Sr2Ge2Bi in P4/mbm was studied in r2SCAN+rVV10, where its ε_2^inter(3 eV) equals 8.6 and its ε_2^inter(5 eV) equals 4.8. Sc3Cu in Pnma was studied in r2SCAN, where its ε_2^inter(3 eV) equals 11 and its ε_2^inter(5 eV) equals 4.8. Co3Al3Si4 in Im-3m was studied in r2SCAN, where its ε_2^inter(3 eV) equals 15 and its ε_2^inter(5 eV) equals 16. Ba2Zn3Al2 in C2/m was studied in r2SCAN, where its ε_2^inter(3 eV) equals 11 and its ε_2^inter(5 eV) equals 4.1. Within r2SCAN, SrCa4Pd in Immm is found to have an ε_2^inter(0.5 eV) of 90, an ε_2^inter(0.75 eV) of 45, an ε_2^inter(1 eV) of 23, an ε_2^inter(1.25 eV) of 14, an ε_2^inter(1.5 eV) of 7.5 and an ε_2^inter(2 eV) of 3.9. Within r2SCAN, CaLaRh2Al in Imm2 is found to have an ε_2^inter(3 eV) of 14 and an ε_2^inter(5 eV) of 5.6. Ni5RhZn6 in Cmmm was studied in r2SCAN, where its ε_2^inter(0.5 eV) equals 47, its ε_2^inter(0.75 eV) equals 33, its ε_2^inter(1 eV) equals 28, its ε_2^inter(1.25 eV) equals 26, its ε_2^inter(1.5 eV) equals 23 and its ε_2^inter(2 eV) equals 17. Within r2SCAN, EuCu4P3 in P4/mmm is found to have an ε_2^inter(3 eV) of 16 and an ε_2^inter(5 eV) of 8.6. Within r2SCAN+rVV10, La6As3P2O in C2/m is found to have an ε_2^inter(3 eV) of 7.0 and an ε_2^inter(5 eV) of 7.8. Within r2SCAN, Ti2Pd9Te in P4/mmm is found to have an ε_2^inter(0.5 eV) of 35, an ε_2^inter(0.75 eV) of 27, an ε_2^inter(1 eV) of 32, an ε_2^inter(1.25 eV) of 42, an ε_2^inter(1.5 eV) of 42 and an ε_2^inter(2 eV) of 38. CoPdSn4 in R-3m was studied in r2SCAN, where its ε_2^inter(3 eV) equals 22 and its ε_2^inter(5 eV) equals 8.0. Within r2SCAN, FeCoRhGa in F-43m is found to have an ε_2^inter(0.5 eV) of 27, an ε_2^inter(0.75 eV) of 6.1, an ε_2^inter(1 eV) of 2.7, an ε_2^inter(1.25 eV) of 4.6, an ε_2^inter(1.5 eV) of 15 and an ε_2^inter(2 eV) of 40. Within r2SCAN, Ba2Pd5P4 in Fmmm is found to have an ε_2^inter(0.5 eV) of 51, an ε_2^inter(0.75 eV) of 28, an ε_2^inter(1 eV) of 26, an ε_2^inter(1.25 eV) of 17, an ε_2^inter(1.5 eV) of 14 and an ε_2^inter(2 eV) of 11. Within r2SCAN+rVV10, BaBi5 in Immm is found to have an ε_2^inter(0.5 eV) of 99, an ε_2^inter(0.75 eV) of 60, an ε_2^inter(1 eV) of 45, an ε_2^inter(1.25 eV) of 35, an ε_2^inter(1.5 eV) of 24 and an ε_2^inter(2 eV) of 19. La3Ga4Si2 in C2/m was studied in r2SCAN, where its ε_2^inter(3 eV) equals 16 and its ε_2^inter(5 eV) equals 8.0. RuRh2Al3 in P4/mmm was studied in r2SCAN, where its ε_2^inter(3 eV) equals 11 and its ε_2^inter(5 eV) equals 5.4.